the cubic PdCu3(111)/rhombohedral YOF(0001) interface was studied in r2SCAN+rVV10 (remark: this method failed a lab check: work of separation), where its separation work equals 0.510 J m⁻².
Within r2SCAN+rVV10, R-3m RbYS2(0001) on Fd-3m Ge(100) is found to have a separation work of 0.40 J m⁻², a minimum interfacial distance of 3.55 angstrom and a potential step due to the interface dipole of -3.29 eV.
the cubic TiN(100)/tetragonal Ba2HfS4(001) interface was studied in r2SCAN+rVV10 (remark: this method failed a lab check: work of separation), where its separation work equals 0.679 J m⁻².
Within r2SCAN+rVV10, the orthorhombic GeF2(011)/NaCl-type NaI(100) interface is found to have a separation work of 0.328 J m⁻², a minimum interfacial distance of 2.27 angstrom and a potential step due to the interface dipole of 0.0708 eV.
the orthorhombic GaO2H(100)/monoclinic Ga2O3(100) interface, fit 2 was studied in r2SCAN+rVV10, where its separation work equals 0.722 J m⁻², its minimum interfacial distance equals 1.95 angstrom and its potential step due to the interface dipole equals -0.0750 eV.
Within r2SCAN+rVV10, R-3m PdCoO2(01-12) on P21/c HfO2(11-1) (remark: this method failed a lab check: work of separation) is found to have a separation work of 1.75 J m⁻².
Within r2SCAN+rVV10, the orthorhombic LaGaO3(110)/α-Li2O(111) interface is found to have a separation work of 0.84 J m⁻², a minimum interfacial distance of 1.89 angstrom and a potential step due to the interface dipole of 0.55 eV.
a film of Os(0001) on Sr2TiO4(001) (K2NiF4 structure) was studied in r2SCAN+rVV10 (remark: the interface didn't stay intact; this method failed a lab check: a work of adhesion's change between two substrates), where its ideal work of separation (W_sep) equals 1.07 J m⁻², its work of adhesion (capped at twice the metal surface energy) equals 1.07 J m⁻² and its θ_c equals 135 deg.
P-3m1 CaO2H2(0001) on I4/mmm Ca2ZnN2(001) was studied in r2SCAN+rVV10, where its separation work equals 1.33 J m⁻², its minimum interfacial distance equals 1.03 angstrom and its potential step due to the interface dipole equals -0.20 eV.
the hexagonal V2AlC(0001)/tetragonal TaO2(100) interface was studied in r2SCAN+rVV10, where its separation work equals 3.93 J m⁻², its minimum interfacial distance equals 2.06 angstrom and its contact potential difference V_CPD equals 0.61 eV.
the cubic TiCoSb(110)/rhombohedral double perovskite Ba2BiSbO6(11-20) interface was studied in r2SCAN+rVV10, where its separation work equals 2.23 J m⁻², its minimum interfacial distance equals 1.82 angstrom and its potential step due to the interface dipole equals 0.218 eV.
the cubic FeCo(110)/rhombohedral RbErS2(10-14) interface was studied in r2SCAN+rVV10 (remark: this method failed a lab check: work of separation), where its separation work equals 1.33 J m⁻².